DFT results

We ran r2SCAN on MgRh3Al2 (space group P4/mmm) and found that its E_above_hull is 6 meV per atom, its E_coh is 5.21 eV/atom, its total DOS at the Fermi energy is 0.20 per eV per atom, its bare Sommerfeld coefficient is 2.88 mJ/(mol K²) and its calculated density is 7.84 g/cm3.
When Ca2Ag9Sn (space group R-3m) is calculated with r2SCAN, the E_above_hull is 126 meV per atom, the E_coh is 2.87 eV/atom, the total DOS at the Fermi energy is 0.31 per eV per atom, the bare Sommerfeld coefficient is 8.9 mJ/(mol K²), the calculated density is 7.74 g/cm3 and the E_form (SOC) is -0.097 eV/atom.
When Mn2Rh (space group Cmcm) is calculated with r2SCAN, the E_above_hull is 0.0 meV per atom, the E_coh is 4.36 eV/atom, the total DOS at the Fermi energy is 0.45 per eV per atom, the bare Sommerfeld coefficient is 3.18 mJ/(mol K²) and the calculated density is 8.45 g/cm3.
We ran r2SCAN on Pa2O4F (space group R-3m) and found that its E_above_hull is 0.0 meV per atom, its E_coh is 7.48 eV/atom, its total DOS at the Fermi energy is 0.39 per eV per atom, its bare Sommerfeld coefficient is 6.44 mJ/(mol K²), its calculated density is 9.18 g/cm3 and its E_form (SOC) is -3.930 eV/atom.
We ran r2SCAN on Mg3HfZn4 (space group I4/mmm) and found that its E_above_hull is 60 meV per atom, its E_coh is 2.29 eV/atom, its total DOS at the Fermi energy is 0.34 per eV per atom, its bare Sommerfeld coefficient is 6.32 mJ/(mol K²), its calculated density is 6.15 g/cm3 and its E_form (SOC) is -0.118 eV/atom.
We ran r2SCAN on AgAuTeS3 (space group P21/m) and found that its E_above_hull is 18 meV per atom, its E_coh is 2.98 eV/atom, its total DOS at the Fermi energy is 0.012 per eV per atom, its bare Sommerfeld coefficient is 0.18 mJ/(mol K²), its calculated density is 6.26 g/cm3 and its E_form (SOC) is -0.081 eV/atom.
When Rb3NpV2Se6 (space group C2/m) is calculated with r2SCAN+rVV10, the E_above_hull is 34 meV per atom, the E_coh is 4.16 eV/atom, the total DOS at the Fermi energy is 0.58 per eV per atom, the bare Sommerfeld coefficient is 16.6 mJ/(mol K²), the calculated density is 5.51 g/cm3 and the E_form (SOC) is -1.362 eV/atom.
We ran r2SCAN+rVV10 on AgAuTe (space group C2/m) and found that its E_above_hull is 21 meV per atom, its E_coh is 3.22 eV/atom, its total DOS at the Fermi energy is 0.11 per eV per atom, its bare Sommerfeld coefficient is 0.78 mJ/(mol K²), its calculated density is 9.90 g/cm3 and its E_form (SOC) is -0.045 eV/atom.
We ran r2SCAN on Ba2CuZn3 (space group Fmmm) and found that its E_above_hull is 49 meV per atom, its E_coh is 2.21 eV/atom, its total DOS at the Fermi energy is 0.59 per eV per atom, its bare Sommerfeld coefficient is 8.40 mJ/(mol K²) and its calculated density is 5.41 g/cm3.
We ran r2SCAN on RuZn13 (space group C2/m) and found that its E_above_hull is 0.0 meV per atom, its E_coh is 1.91 eV/atom, its total DOS at the Fermi energy is 0.22 per eV per atom, its bare Sommerfeld coefficient is 7.4 mJ/(mol K²) and its calculated density is 7.85 g/cm3.
We ran r2SCAN on La7Pt2Ge2 (space group Imm2) and found that its E_above_hull is 72 meV per atom, its E_coh is 5.09 eV/atom, its total DOS at the Fermi energy is 0.80 per eV per atom, its bare Sommerfeld coefficient is 20.7 mJ/(mol K²), its calculated density is 7.66 g/cm3 and its E_form (SOC) is -0.839 eV/atom.
We ran r2SCAN on Mn2Au3Al (space group Cmmm) and found that its E_above_hull is 22 meV per atom, its E_coh is 3.74 eV/atom, its total DOS at the Fermi energy is 0.33 per eV per atom, its bare Sommerfeld coefficient is 4.68 mJ/(mol K²), its calculated density is 12.36 g/cm3 and its E_form (SOC) is -0.370 eV/atom.